DFT results

r2SCAN gives CaIrPtGa2 (space group P4/nmm) a heat of formation of -0.8 eV per atom. HSE06 with spin–orbit coupling predicts that holes in Ba3GeO4 (space group Pmn21) has a thermopower S with 1e+18 carriers/cm³ at 900 K of 719 uV/K, a thermopower S with 1e+19 carriers/cm³ at 900 K of 521 uV/K, a thermopower S with 1e+20 carriers/cm³ at 900 K of 326 uV/K and a thermopower S with 1e+21 carriers/cm³ at 900 K of 153 uV/K. r2SCAN+rVV10 with HSE06 band edges predicts that vanadium substituting for Cd in Cd4BeSe5 (space group I-4) (in the growth that favours it most) has a formation energy with the Fermi level at midgap of 0.81 eV. HSE06 gives Ba2MnPoO6 (space group Fm-3m) a theoretical band gap of 1.1 eV. r2SCAN with HSE06 band edges gives a crystalline Ti3W/a-ZrO2 stack, with 7 O/nm² at the interface (remark: a learned potential made the glass; doubtful) a Schottky barrier height for holes of 4.12 eV. r2SCAN+U gives CaCoF5 (space group P21/c) a Co 3d orbital occupancy per atom of 6.6, a VBM-referenced center of mass of the occupied Co 3d partial DOS of -4.26 eV, a F 2p orbital occupancy per atom of 5.7 and a VBM-referenced center of mass of the occupied F 2p partial DOS of -2.02 eV. r2SCAN+rVV10 predicts that PaO2Cl (space group Cmcm) has an E_exf per unit area of 14.4 meV Å⁻², an E_exfol/atom of 30 meV per atom and an ionization potential (IP) of the isolated layer of 8.21 eV. r2SCAN gives NdMn2Si2 (space group I4/mmm) (remark: metallic, and in good metals electrons carry most of the heat) a Pugh's ratio B/G of 1.32, a P-wave velocity V_P of 5.63 km s⁻¹, a S-wave velocity V_S of 3.46 km s⁻¹, a Debye velocity of 3.81 km s⁻¹, a T_D of 435 K and a minimum phonon thermal conductivity of 1.0 W/mK. r2SCAN gives Ba3Au3Zn (space group C2/m) a 5d-projected local density of states at the Fermi level per eV per barium atom of 0.92, a 5d-projected local density of states at the Fermi level per eV per gold atom of 0.043 and a 3d-projected local density of states at the Fermi level per eV per zinc atom of 0.005. r2SCAN gives MnRh2Ir (space group I-4m2) a N(E_F) with SOC of 1.02 per eV per atom and a cohesion energy calculated with SO coupling of 5.27 eV per atom. r2SCAN gives trinickel diarsenide (Ni3As2) (space group Ibam) a theoretical band gap of 0.0 eV. r2SCAN gives the 119Sn Mössbauer spectrum of Sr2AuZn4Sn3 (space group P-4m2) a mean isomer shift δ with respect to CaSnO3 or SnO2 of 1.88 mm/s.